1. CdIn2HfO6 [P-6m2]: r2SCAN+rVV10 cell volume 136.5 Å³, number of atoms in the cell 10, volume per atom 13.65 Å³